[r2SCAN+rVV10] Cs2UO2Cl4 in C2/m: vibrational free energy at 50 K = 32 meV per atom, vibrational free energy at 100 K = 25 meV per atom, vibrational free energy at 200 K = -1 meV per atom, vibrational free energy at 298 K = -38 meV per atom, vibrational free energy at 600 K = -192 meV per atom, vibrational free energy at 1000 K = -455 meV per atom
[MACE-MPA-0 (machine-learned potential)] InBPAs in Pmn2_1: lowest optical-branch frequency at the BZ center (negative for an imaginary mode) = 61.65 cm-1
[r2SCAN+U and HSE06] vanadium oxide VO2 in P1 (remark: signs depend on the cell's orientation): piezoelectric tensor component e31 = -0.01 C/m2, piezoelectric tensor component e32 = 0.13 C/m2, piezoelectric tensor component e33 = 0.02 C/m2, piezoelectric tensor component e34 = 0.28 C/m2, piezoelectric tensor component e35 = -0.54 C/m2, piezoelectric tensor component e36 = 0.48 C/m2
[MACE-MPA-0 (machine-learned potential)] SiSe2 in I-42d: bulk elastic modulus = 23 GPa
[r2SCAN+rVV10] yttrium titanium fluoride Y6TiF22 in P-1: ΔEf = -4.36 eV atom⁻¹
[r²SCAN] LaAl3(BO3)4 in R32, absolute temperature 300 K: median mean free path Λ of thermal energy carriers = 24 nm, median heat-carrier speed = 3.4 km/s, median relaxation time τ of the heat carriers = 6.9 ps
[r²SCAN] half-Heusler ErPtSb, (100) surface, outermost layer Pt, subsurface ErSb and, on the other side, outermost layer ErSb, subsurface Pt: average surface energy = 1.35 J/m², average of the principal surface stresses (mean of both faces, tension positive) = 0.1 N/m
[Boltzmann equation in PET-MAD, on a structure that the potential relaxed and DFT didn't, with Ac's mass set to 144.2] LaAl2AcO6 in Fm-3m, temperature: 300, mass of: Ac, mass: 144.2: relative coherence contribution to the lattice thermal conductivity at 300 K (BTE, machine-learned potential, mass of one element modified) = 5.38 %, 4ph share of the total scattering rate of heat-carrying phonons at 300 K (phonon BTE with an ML potential, mass substitution on one element) = 8.5 %, Λ50 at 300 K (phonon BTE, MLIP, mass of one element changed) = 7.8 nm, κL along a at 300 K (MLIP + BTE, one element's mass changed) = 10.50 W/m-K, lattice thermal conductivity along the b axis at 300 K from the Boltzmann transport equation using a machine-learning potential with the atomic mass of one element changed = 10.50 W/m-K, κ_lat,c (300 K, BTE, ML potential, mass substitution on one element) = 10.50 W/m-K